{"formula": "monoclinic copper zinc tantalum nitride CuZn8Ta15N32", "sg": "C2, No. 5", "xc": "r2SCAN", "conventional cell volume [Å³]": 1326, "number of atoms in the cell": 112}
{"formula": "orthorhombic zirconium sulfide ZrS2", "sg": "Pca2_1, No. 29", "xc": "HISS+SOC", "unit cell volume (12 atoms) [Å³]": 239.1}
{"formula": "K5AuP2", "sg": "P63/mmc", "xc": "PBEsol", "unit cell volume [Å³]": 504.7, "number of atoms in the cell": 16}
{"formula": "hexagonal cesium chromium fluoride Cs3Cr2F9", "sg": "P6_3/mmc, No. 194", "xc": "PBE+U", "unit cell volume [Å³]": 551.9, "number of formula units Z": 2, "volume per atom [Å³]": 19.71}
{"formula": "monoclinic platinum titanium oxide PtTi2O6", "sg": "P2_1/c, No. 14", "xc": "r2SCAN", "cell volume V [Å³]": 758.2, "number of atoms in the cell": 72, "volume per atom [Å³]": 10.53}
{"formula": "fergusonite LuNbO4", "sg": "C2/c", "xc": "HSE06", "unit-cell volume (24 atoms) [Å³]": 285.2}
{"formula": "tetragonal calcium gold germanide Ca5Au4Ge", "sg": "P4/mmm, No. 123", "xc": "PET-OMat-S (machine-learned potential)", "conventional cell volume (10 atoms) [Å³]": 241.5, "volume per atom [Å³]": 24.15}
{"formula": "NaGaOS", "sg": "P3m1", "xc": "PBEsol", "unit cell volume [Å³]": 67.63, "number of formula units Z": 1, "volume per atom [Å³]": 16.91}
{"formula": "orthorhombic vanadium tungsten oxide V2WO8", "sg": "Cmm2, No. 35", "xc": "PBEsol", "cell volume V [Å³]": 280.2, "number of atoms in the cell": 22}
{"formula": "orthorhombic lithium nickel scandium oxide LiNi2ScO4", "sg": "Cmmm, No. 65", "xc": "r2SCAN+U", "unit-cell volume (16 atoms) [Å³]": 151.5, "volume per atom [Å³]": 9.470}
{"formula": "GaS", "sg": "R-3m", "xc": "PBE+D3(BJ)", "volume of the conventional unit cell (hexagonal axes) [Å³]": 261.4, "number of formula units Z": 6}
{"formula": "Ag6MnO5", "sg": "Cmcm", "xc": "PBE+U", "unit-cell volume (48 atoms) [Å³]": 696.0}
{"formula": "KCdMnBr5", "sg": "C2/c", "xc": "r2SCAN+U+rVV10", "unit cell volume [Å³]": 1020, "number of formula units Z": 4}
{"formula": "BaRh2Sn", "sg": "P63/mmc", "xc": "PET-MAD-S 1.6 (machine-learned potential)", "unit cell volume (8 atoms) [Å³]": 203.6, "volume per atom [Å³]": 25.46}
{"formula": "B2 MgAg", "sg": "Pm-3m", "xc": "MACE-MPA-0 (machine-learned potential)", "cell volume V [Å³]": 36.99, "number of formula units Z": 1}
{"formula": "trigonal francium silver sulfide FrAg3S2", "sg": "P-3m1, No. 164", "xc": "PET-MAD-S 1.6 (machine-learned potential)", "remark": "doubtful: it relaxed to a cell whose proportions differ from the given one's by over 8%", "unit cell volume [Å³]": 192.6, "number of atoms in the cell": 6}
{"formula": "TiIn", "sg": "P4/mmm", "xc": "MS2", "unit cell volume [Å³]": 37.23, "number of atoms in the cell": 2, "volume per atom [Å³]": 18.62}
{"formula": "tetragonal Mg3RhAg2 intermetallic", "sg": "P4/mmm, No. 123", "xc": "r2SCAN", "conventional cell volume (Z = 1) [Å³]": 101.4}
{"formula": "LiOH", "sg": "P4/nmm", "xc": "revPBE", "remark": "it relaxed far from the starting structure", "cell volume V (6 atoms) [Å³]": 72.84}
{"formula": "monoclinic cesium tin bromide Cs2Sn3Br8", "sg": "C2/m, No. 12", "xc": "r2SCAN+rVV10", "unit cell volume (Z = 2) [Å³]": 1026}
{"formula": "tetragonal yttrium indium nitride YInN2", "sg": "P4/mmm, No. 123", "xc": "WC", "unit cell volume [Å³]": 54.60, "number of atoms in the cell": 4}
{"formula": "tetragonal cesium gold antimonide Cs4AuSb", "sg": "I4_1/amd, No. 141", "xc": "PBE", "cell volume (24 atoms) [Å³]": 1443, "volume per atom [Å³]": 60.12}
{"formula": "hexagonal gold gallium telluride AuGaTe2", "sg": "P-6m2, No. 187", "xc": "LDA", "unit cell volume (Z = 3) [Å³]": 367.4}
{"formula": "hexagonal WS2", "xc": "rVV10", "volume of the unit cell (6 atoms) [Å³]": 111.7, "volume per atom [Å³]": 18.62}
{"formula": "tetragonal BaSr2Ca2 intermetallic", "sg": "P4/mbm, No. 127", "xc": "r2SCAN", "unit cell volume [Å³]": 544.2, "number of formula units Z": 2}
{"formula": "LiBSiO4", "sg": "I-4", "xc": "PBEsol", "unit cell volume [Å³]": 132.8, "number of formula units Z": 2}
{"formula": "tetragonal PtCuAl4 intermetallic", "sg": "I422, No. 97", "xc": "WC", "unit-cell volume (12 atoms) [Å³]": 185.4}
{"formula": "MgHg2S3", "sg": "P-3m1", "xc": "r2SCAN", "conventional cell volume [Å³]": 120.5, "number of atoms in the cell": 6}
{"formula": "rock-salt YAs", "sg": "Fm-3m", "xc": "HSE06", "unit cell volume (Z = 4) [Å³]": 195.9}
{"formula": "rhombohedral ordered In1.5Ga0.5O3", "sg": "R3, No. 146", "xc": "PBEsol", "volume of the unit cell (hexagonal axes, 30 atoms) [Å³]": 358.3}
{"formula": "Nb", "sg": "Fd-3m", "xc": "HISS", "unit cell volume (24 atoms) [Å³]": 443.1, "volume per atom [Å³]": 18.46}
{"formula": "InGa5B2Sb8", "sg": "R3m", "xc": "HISS", "unit cell volume (hexagonal axes, 48 atoms) [Å³]": 1262}